Simulation summary

monoclinic CoNiCu10 [C2/m]
functional: EAM (force field)
volume of the unit cell: 280.7 Å³
number of formula units Z: 2

tetragonal TiNbWAl [P4mm]
functional: revTPSS
unit cell volume (Z = 1): 65.00 Å³
volume per atom: 16.25 Å³

tetragonal KNaZnTe2 [I-4m2]
functional: r²SCAN
volume of the conventional unit cell (10 atoms): 315.3 Å³

trigonal Sc2YN3 [P-3m1]
functional: GGA-PBEsol
unit-cell volume: 73.23 Å³
number of atoms in the cell: 6
volume per atom: 12.20 Å³

trigonal ordered SbSeBr0.25Cl0.75 [P3m1]
functional: rVV10
conventional cell volume: 349.9 Å³
number of atoms in the cell: 12

cubic ordered Sn0.375Si0.125Ge0.5 [P-43m]
functional: PET-OMat-S (machine-learned potential)
volume of the unit cell: 222.5 Å³
number of atoms in the cell: 8

Cd12Zn3SiSe16 [I-43m]
functional: r2SCAN+rVV10
unit cell volume: 1743 Å³
number of formula units Z: 2
volume per atom: 27.24 Å³

orthorhombic K2Na2TiTe4 [C222]
functional: HISS
volume of the unit cell (18 atoms): 758.3 Å³

rhombohedral Mn3SeO6 [R-3]
functional: GGA-PBE
volume of the conventional unit cell (hexagonal axes, 60 atoms): 679.7 Å³

Rh4Zn3Sn [I4/mmm]
functional: SevenNet-0 (machine-learned potential)
volume of the unit cell (16 atoms): 234.5 Å³
volume per atom: 14.65 Å³

trigonal FeIn2O4(OH) [P3m1]
functional: r²SCAN
volume of the unit cell: 102.2 Å³
number of formula units Z: 1

Ca3FeN3 [P63/m]
functional: SevenNet-0 (machine-learned potential)
volume of the conventional unit cell: 223.6 Å³
number of atoms in the cell: 14

BaHfO2S [P4/mmm]
functional: GGA-PBEsol
cell volume V (Z = 1): 88.69 Å³

In4Bi3Sb [P-43m]
functional: LDA
unit cell volume: 289.1 Å³
number of formula units Z: 1

Cu2CdGeSeS3 [Cm]
functional: HSE06
unit-cell volume (Z = 2): 334.1 Å³

rock-salt ScBi [Fm-3m]
functional: GGA-PBEsol
volume of the unit cell (8 atoms): 211.6 Å³
volume per atom: 26.45 Å³

monoclinic EuCu2Sn2 [C2/m]
functional: GGA-PBEsol
conventional cell volume: 208.1 Å³
number of formula units Z: 2

cubic KSrHfNbO6 [F-43m]
functional: WC
unit cell volume (40 atoms): 528.7 Å³

cubic MnNpF6 [Fm-3m]
functional: r2SCAN+U
conventional cell volume (Z = 4): 625.3 Å³
volume per atom: 19.54 Å³

InGaAsP [Pmn21]
functional: optB88-vdW
unit cell volume (8 atoms): 203.9 Å³

hexagonal YCu2Al [P6_3/mmc]
functional: r²SCAN
cell volume: 138.5 Å³
number of atoms in the cell: 8

InSc4N5 [I4/m]
functional: r2SCAN+D3(BJ)-ATM
volume of the conventional unit cell (20 atoms): 230.9 Å³

MgLaAgSi2 [I-4m2]
functional: GGA-PBEsol
volume of the unit cell (10 atoms): 197.8 Å³

CrSi2 [Fddd]
functional: r²SCAN
conventional cell volume (Z = 8): 277.8 Å³
volume per atom: 11.57 Å³

arsenolite (arsenic trioxide) [Fd-3m]
functional: SevenNet-l3i5+D3(BJ) (machine-learned potential)
unit cell volume: 1347 Å³
number of atoms in the cell: 80
volume per atom: 16.84 Å³

cubic NiZnSn [F-43m]
functional: r2SCAN+rVV10
cell volume (12 atoms): 200.8 Å³

orthorhombic PbGe2Se3 [Cmc2_1]
functional: optB88-vdW
unit-cell volume: 626.9 Å³
number of atoms in the cell: 24
volume per atom: 26.12 Å³

tetragonal Cs2SrTa2O7 [I4/mmm]
functional: r²SCAN
unit-cell volume (Z = 2): 389.5 Å³

tetragonal In3Al2Sb5 [I-4m2]
functional: AM05
conventional cell volume: 655.6 Å³
number of formula units Z: 2

NbRhPdPt [I-4m2]
functional: r²SCAN
unit cell volume: 121.2 Å³
number of formula units Z: 2

rhombohedral TiTlBr6 [R-3]
functional: GGA-PBEsol
conventional cell volume (hexagonal axes): 698.9 Å³
number of formula units Z: 3

tetragonal Sc2Zr2FeRuCo2 [I4mm]
functional: HSE06
unit-cell volume: 253.2 Å³
number of formula units Z: 2